Calculated properties

crystal, space group, method, result
Ca11Zn4In9, "Cmmm, No. 65", r2SCAN, average QTAIM atomic volume of Ca 15.5 Å3; average QTAIM atomic volume of Zn 27.3 Å3; average QTAIM atomic volume of In 39.1 Å3
C14 NbCo2, P63/mmc, r2SCAN, average QTAIM atomic volume of Nb 14.5 Å3; average QTAIM atomic volume of Co 12.4 Å3
LaBi2O4I, "P4/mmm, No. 123", r2SCAN, average QTAIM atomic volume of La 17.6 Å3; average QTAIM atomic volume of Bi 21.0 Å3; average QTAIM atomic volume of O 14.1 Å3; average QTAIM atomic volume of I 41.5 Å3
K2HgCl4·H2O, "Pbam, No. 55", r2SCAN, average QTAIM atomic volume of K 20.4 Å3; average QTAIM atomic volume of Hg 22.0 Å3; average QTAIM atomic volume of O 18.9 Å3; average QTAIM atomic volume of H 2.3 Å3; average QTAIM atomic volume of Cl 31.9 Å3
SrPdAl3, "Cmcm, No. 63", r2SCAN, average QTAIM atomic volume of Sr 18.6 Å3; average QTAIM atomic volume of Pd 32.3 Å3; average QTAIM atomic volume of Al 17.5 Å3
Rh3AuGe4, "Pm, No. 6", r2SCAN, average QTAIM atomic volume of Rh 16.7 Å3; average QTAIM atomic volume of Au 19.8 Å3; average QTAIM atomic volume of Ge 14.3 Å3
KNpH2Br8, P-1, r²SCAN+rVV10, average QTAIM atomic volume of K 23.2 Å3; average QTAIM atomic volume of Np 18.3 Å3; average QTAIM atomic volume of H 5.2 Å3; average QTAIM atomic volume of Br 39.7 Å3
Sr2Y3Te6, "C2/m, No. 12", r²SCAN+rVV10, average QTAIM atomic volume of Sr 20.2 Å3; average QTAIM atomic volume of Y 16.8 Å3; average QTAIM atomic volume of Te 48.1 Å3
Ca2FeAlPO3, P4/nmm, r2SCAN, average QTAIM atomic volume of Ca 11.7 Å3; average QTAIM atomic volume of Fe 11.4 Å3; average QTAIM atomic volume of Al 3.4 Å3; average QTAIM atomic volume of P 22.2 Å3; average QTAIM atomic volume of O 14.0 Å3
C10H10N2O, "P-1, No. 2", r²SCAN+rVV10, average QTAIM atomic volume of C 9.4 Å3; average QTAIM atomic volume of H 5.7 Å3; average QTAIM atomic volume of O 17.8 Å3; average QTAIM atomic volume of N 13.6 Å3
Ca6Ge2O, "P2_1/c, No. 14", r2SCAN, average QTAIM atomic volume of Ca 16.1 Å3; average QTAIM atomic volume of Ge 50.0 Å3; average QTAIM atomic volume of O 16.6 Å3
Ta2Ru3Ga, "Cmmm, No. 65", r2SCAN, average QTAIM atomic volume of Ta 12.8 Å3; average QTAIM atomic volume of Ru 17.4 Å3; average QTAIM atomic volume of Ga 12.1 Å3
ScTiCu4GaAl, "P4/mmm, No. 123", r2SCAN, average QTAIM atomic volume of Sc 10.2 Å3; average QTAIM atomic volume of Ti 10.2 Å3; average QTAIM atomic volume of Cu 16.1 Å3; average QTAIM atomic volume of Ga 14.9 Å3; average QTAIM atomic volume of Al 11.2 Å3
Hf2ZrIr, "Cmcm, No. 63", r2SCAN, average QTAIM atomic volume of Hf 18.6 Å3; average QTAIM atomic volume of Zr 18.2 Å3; average QTAIM atomic volume of Ir 27.8 Å3
Ca3Pt4Zn4, "Immm, No. 71", r2SCAN, average QTAIM atomic volume of Ca 13.0 Å3; average QTAIM atomic volume of Pt 27.7 Å3; average QTAIM atomic volume of Zn 14.7 Å3
Ti5Zn2In, I4/mmm, r2SCAN, average QTAIM atomic volume of Ti 14.0 Å3; average QTAIM atomic volume of Zn 19.2 Å3; average QTAIM atomic volume of In 26.5 Å3
TaV3Mo6, "P-1, No. 2", r2SCAN, average QTAIM atomic volume of Ta 15.9 Å3; average QTAIM atomic volume of V 11.5 Å3; average QTAIM atomic volume of Mo 16.8 Å3
Li2TlInTe4, "I-4, No. 82", r²SCAN+rVV10, average QTAIM atomic volume of Li 4.0 Å3; average QTAIM atomic volume of Tl 29.8 Å3; average QTAIM atomic volume of In 24.6 Å3; average QTAIM atomic volume of Te 50.8 Å3
Y2Cu2Ga, "C2/c, No. 15", r2SCAN, average QTAIM atomic volume of Y 16.7 Å3; average QTAIM atomic volume of Cu 20.2 Å3; average QTAIM atomic volume of Ga 23.8 Å3
CrZn6, Fm-3m, r2SCAN, average QTAIM atomic volume of Cr 12.4 Å3; average QTAIM atomic volume of Zn 15.8 Å3
AcIBrF, "R3m, No. 160", r²SCAN+rVV10, average QTAIM atomic volume of Ac 23.0 Å3; average QTAIM atomic volume of I 48.2 Å3; average QTAIM atomic volume of Br 39.1 Å3; average QTAIM atomic volume of F 13.1 Å3
RbTlTe, "Pnma, No. 62", r²SCAN+rVV10, average QTAIM atomic volume of Rb 30.1 Å3; average QTAIM atomic volume of Tl 36.3 Å3; average QTAIM atomic volume of Te 51.0 Å3
CaCuSn2, "Cmcm, No. 63", r2SCAN, average QTAIM atomic volume of Ca 15.0 Å3; average QTAIM atomic volume of Cu 17.7 Å3; average QTAIM atomic volume of Sn 29.9 Å3
In2Ga3As3S3, "Pmm2, No. 25", r²SCAN+rVV10, average QTAIM atomic volume of In 20.1 Å3; average QTAIM atomic volume of Ga 15.8 Å3; average QTAIM atomic volume of As 28.9 Å3; average QTAIM atomic volume of S 31.6 Å3